Simulation summary

dhcp Co [P63/mmc] by EAM (force field) -> unit cell volume (4 atoms) 44.93 Å³, volume per atom 11.23 Å³
orthorhombic Li2CN2 [Fdd2] by r2SCAN+rVV10 -> unit cell volume 403.2 Å³, number of atoms in the cell 40, volume per atom 10.08 Å³
hexagonal AgNi4In [P-6m2] by PBEsol -> cell volume 78.23 Å³, number of atoms in the cell 6, volume per atom 13.04 Å³
hexagonal delafossite CuScO2 by PBEsol -> conventional cell volume 100.2 Å³, number of formula units Z 2, volume per atom 12.52 Å³
rhombohedral In5AgSeS7 [R3m] by PBEsol -> unit cell volume (hexagonal axes) 966.5 Å³, number of atoms in the cell 42
tetragonal Y2MgTe2 [P4/nmm] by PBEsol -> unit cell volume (10 atoms) 266.5 Å³, volume per atom 26.65 Å³
rhombohedral Ba2CaC6O6N6 [R-3] by HSE06+D3 -> unit cell volume (hexagonal axes) 759.2 Å³, number of atoms in the cell 63
cubic TaMoTc2 [Fm-3m] by r²SCAN -> unit cell volume 247.4 Å³, number of formula units Z 4